1. Ca5ScAg6 (Cmmm, No. 65): DFT (r2SCAN) unit cell volume (Z = 2) 576.7 Å³
2. W5Al3 (P4/mmm, No. 123): DFT (r2SCAN) unit cell volume 123.2 Å³, number of formula units Z 1
3. Hf4Pt3Au (Pm, No. 6): hybrid DFT (HSE06) unit cell volume (Z = 1) 151.7 Å³
4. ScCo4Al8 (I4/mmm, No. 139): PET-OMat-S (machine-learned potential) unit cell volume 361.5 Å³, number of atoms in the cell 26, volume per atom 13.90 Å³
5. Sc7Hf (Immm): DFT (r2SCAN) unit cell volume (Z = 2) 388.3 Å³, volume per atom 24.27 Å³
6. Al2PAs (R3m, No. 160): GFN1-xTB (tight binding) unit cell volume (hexagonal axes, 12 atoms) 257.4 Å³, volume per atom 21.45 Å³
7. Ba2PbBr3I3 (P-62c, No. 190): hybrid DFT (HSE06) unit cell volume (Z = 2) 648.1 Å³
8. IrIn4 (Im-3m, No. 229): DFT (r2SCAN) unit cell volume 243.4 Å³, number of formula units Z 2
9. CaEuGeAs2 (Cm, No. 8): MACE-MPA-0 (machine-learned potential) unit cell volume (20 atoms) 504.6 Å³
10. Sc2Te5O13 (P-1, No. 2): r²SCAN+rVV10 unit cell volume 559.6 Å³, number of atoms in the cell 40
11. rock-salt LaS (Fm-3m): DFT (r2SCAN) unit cell volume 204.0 Å³, number of atoms in the cell 8
12. CuInSnS4 (I-4, No. 82): r²SCAN+rVV10 unit cell volume 324.1 Å³, number of formula units Z 2
13. C2H6N6O2 (Cc, No. 9): r²SCAN+rVV10 unit cell volume 553.0 Å³, number of formula units Z 4
14. zincblende PbTe: TM unit cell volume 378.0 Å³, number of formula units Z 4
15. RbLi2VO4 (I-42m, No. 121): PET-MAD-S 1.6 (machine-learned potential) unit cell volume (Z = 2) 213.3 Å³
16. Ru3AgCu4 (P2/m): DFT (PBEsol) unit cell volume 103.4 Å³, number of formula units Z 1, volume per atom 12.92 Å³